First-principles data

FeRh$_4$Ir$_4$ in No. 139
functional: r²SCAN
density of electronic states at ε$_F$: 1.08 per eV per atom

MnPt3Ga2 in C2/m
functional: r²SCAN
density of electronic states at ε$_F$: 0.21 per eV per atom

Ni2RhIr in I-4m2
functional: r²SCAN
density of electronic states at ε$_F$: 1.12 per eV per atom

InBi5 in Cmmm
functional: r²SCAN+rVV10
density of electronic states at ε$_F$: 0.58 per eV per atom

Na$_3$Pt$_{10}$Si$_5$ in No. 155
functional: r²SCAN
density of electronic states at ε$_F$: 0.35 per eV per atom

Mo$_3$Fe$_8$Ru in No. 156
functional: r²SCAN
density of electronic states at ε$_F$: 0.98 per eV per atom

V$_4$WFe$_5$ in No. 123
functional: r²SCAN
density of electronic states at ε$_F$: 0.74 per eV per atom

Sc$_2$NiZn$_3$ in No. 166
functional: r²SCAN
density of electronic states at ε$_F$: 0.62 per eV per atom

Fe2CoAlC in P4/mmm
functional: r²SCAN
density of electronic states at ε$_F$: 0.59 per eV per atom

Ni$_3$RuSi$_2$ in No. 26
functional: r²SCAN
density of electronic states at ε$_F$: 0.35 per eV per atom

Sc2OsIr in Fm-3m
functional: r²SCAN
density of electronic states at ε$_F$: 0.47 per eV per atom

TiTa$_2$ in No. 136
functional: r²SCAN
density of electronic states at ε$_F$: 1.06 per eV per atom

BaIrBi$_3$ in No. 31
functional: r²SCAN+rVV10
density of electronic states at ε$_F$: 0.58 per eV per atom

Zr2RuZn in P4/mmm
functional: r²SCAN
density of electronic states at ε$_F$: 0.33 per eV per atom

Sc$_4$CPS$_2$ in No. 10
functional: r²SCAN
density of electronic states at ε$_F$: 0.23 per eV per atom

Hf$_6$ZnAl in No. 123
functional: r²SCAN
density of electronic states at ε$_F$: 0.86 per eV per atom

CaNi$_3$As$_2$ in No. 12
functional: r²SCAN
density of electronic states at ε$_F$: 0.63 per eV per atom

Y$_3$Pd$_2$Ag$_3$ in No. 189
functional: r²SCAN
density of electronic states at ε$_F$: 0.69 per eV per atom

La$_2$Zn$_7$Sn in No. 115
functional: r²SCAN
density of electronic states at ε$_F$: 0.41 per eV per atom

TiTa$_2$V$_2$B$_6$ in No. 65
functional: r²SCAN
density of electronic states at ε$_F$: 0.20 per eV per atom

LaSc$_2$In$_3$ in No. 123
functional: r²SCAN
density of electronic states at ε$_F$: 0.61 per eV per atom

Fe3Ir in R-3m
functional: r²SCAN
density of electronic states at ε$_F$: 0.39 per eV per atom

BaZn$_{11}$ in No. 141
functional: r²SCAN
density of electronic states at ε$_F$: 0.18 per eV per atom

Ba2NiCu3Si2 in P3m1
functional: r²SCAN
density of electronic states at ε$_F$: 0.39 per eV per atom